DFT results

At the r2SCAN level, Lu2CaO4 in No. 227 (at 600 kelvin) shows a heat-carrier mean free path (median) of 73 nm, a median heat-carrier speed of 2.6 km s⁻¹ and a median relaxation time of heat-carrying phonons of 24 ps.

At the r2SCAN level, La2Si3O9 in No. 176 (at 300 kelvin) shows a heat-carrier mean free path (median) of 15 nm, a median heat-carrier speed of 2.3 km s⁻¹ and a median relaxation time of heat-carrying phonons of 6.3 ps.

According to r2SCAN+U, NiGeTeO6 in No. 163 (at 600 kelvin) has a heat-carrier mean free path (median) of 24 nm, a median heat-carrier speed of 3.5 km s⁻¹ and a median relaxation time of heat-carrying phonons of 6.0 ps.

At the r2SCAN level, Rb2Al2Sb2O7 in P-3m1 (at 300 K) shows a heat-carrier mean free path (median) of 19 nm, a median heat-carrier speed of 2.4 km s⁻¹ and a median relaxation time of heat-carrying phonons of 8.6 ps.

According to r2SCAN+U, BaMn2O3 in Immm (at 300 K) has a heat-carrier mean free path (median) of 24 nm, a median heat-carrier speed of 2.8 km s⁻¹ and a median relaxation time of heat-carrying phonons of 8.0 ps.

At the r2SCAN level, half-Heusler ErNiSb in F-43m (at 600 K) shows a heat-carrier mean free path (median) of 17 nm, a median heat-carrier speed of 2.4 km s⁻¹ and a median relaxation time of heat-carrying phonons of 7.8 ps.

According to r2SCAN+U, SrMgCrP2O8 in No. 2 (at 600 kelvin) has a heat-carrier mean free path (median) of 5.1 nm, a median heat-carrier speed of 3.0 km s⁻¹ and a median relaxation time of heat-carrying phonons of 1.6 ps.

At the r2SCAN level, GdO2 in C2/m (at 600 K) shows a heat-carrier mean free path (median) of 17 nm, a median heat-carrier speed of 2.8 km s⁻¹ and a median relaxation time of heat-carrying phonons of 5.6 ps.

At the r2SCAN+rVV10 level, VTaAg6S8 in No. 115 (at 300 kelvin) shows a heat-carrier mean free path (median) of 48 nm, a median heat-carrier speed of 1.6 km s⁻¹ and a median relaxation time of heat-carrying phonons of 26 ps.

According to r2SCAN, Ca2OTe in No. 129 (at 600 kelvin) has a heat-carrier mean free path (median) of 6.0 nm, a median heat-carrier speed of 2.4 km s⁻¹ and a median relaxation time of heat-carrying phonons of 2.6 ps.

According to r2SCAN, VGa3O7 in No. 160 (at 300 kelvin) has a heat-carrier mean free path (median) of 25 nm, a median heat-carrier speed of 3.3 km s⁻¹ and a median relaxation time of heat-carrying phonons of 6.8 ps.

According to r2SCAN, GdCsP4O12 in No. 14 (at 300 kelvin) has a heat-carrier mean free path (median) of 22 nm, a median heat-carrier speed of 2.1 km s⁻¹ and a median relaxation time of heat-carrying phonons of 9.7 ps.

According to r2SCAN, MgAlB14 in Imma (at 300 K) has a heat-carrier mean free path (median) of 29 nm, a median heat-carrier speed of 6.7 km s⁻¹ and a median relaxation time of heat-carrying phonons of 4.8 ps.

At the r2SCAN level, MoSr3O6 in No. 148 (at 300 kelvin) shows a heat-carrier mean free path (median) of 68 nm, a median heat-carrier speed of 2.7 km s⁻¹ and a median relaxation time of heat-carrying phonons of 22 ps.

According to r2SCAN+rVV10, Sc2Te3 in No. 12 (at 600 kelvin) has a heat-carrier mean free path (median) of 26 nm, a median heat-carrier speed of 1.9 km s⁻¹ and a median relaxation time of heat-carrying phonons of 12 ps.

At the r2SCAN level, AlPbIO6 in No. 149 (at 600 kelvin) shows a heat-carrier mean free path (median) of 5.2 nm, a median heat-carrier speed of 2.3 km s⁻¹ and a median relaxation time of heat-carrying phonons of 2.9 ps.

According to r2SCAN, pyrite FeS2 in Pa-3 (at 600 K) has a heat-carrier mean free path (median) of 22 nm, a median heat-carrier speed of 4.2 km s⁻¹ and a median relaxation time of heat-carrying phonons of 5.7 ps.

According to r2SCAN, NaGeNbO5 in No. 14 (at 300 kelvin) has a heat-carrier mean free path (median) of 12 nm, a median heat-carrier speed of 2.7 km s⁻¹ and a median relaxation time of heat-carrying phonons of 3.7 ps.

At the r2SCAN level, ZrCaO3 in No. 161 (at 300 kelvin) shows a heat-carrier mean free path (median) of 44 nm, a median heat-carrier speed of 3.8 km s⁻¹ and a median relaxation time of heat-carrying phonons of 11 ps.

At the r2SCAN level, AgSr3SbO6 in No. 167 (at 300 kelvin) shows a heat-carrier mean free path (median) of 14 nm, a median heat-carrier speed of 2.4 km s⁻¹ and a median relaxation time of heat-carrying phonons of 5.2 ps.

At the r2SCAN level, Na2BaAl4Si4O16 in Iba2 (at 300 K) shows a heat-carrier mean free path (median) of 24 nm, a median heat-carrier speed of 3.0 km s⁻¹ and a median relaxation time of heat-carrying phonons of 8.8 ps.

According to r2SCAN, Ni2TiMgSb2 in No. 122 (at 600 kelvin) has a heat-carrier mean free path (median) of 28 nm, a median heat-carrier speed of 3.0 km s⁻¹ and a median relaxation time of heat-carrying phonons of 7.7 ps.

At the r2SCAN+rVV10 level, CuAsO4 in No. 12 (at 600 kelvin) shows a heat-carrier mean free path (median) of 22 nm, a median heat-carrier speed of 4.6 km s⁻¹ and a median relaxation time of heat-carrying phonons of 4.4 ps.

At the r2SCAN+rVV10 level, Ta2Se in P4/nmm (at 600 K) shows a heat-carrier mean free path (median) of 15 nm, a median heat-carrier speed of 1.9 km s⁻¹ and a median relaxation time of heat-carrying phonons of 6.6 ps.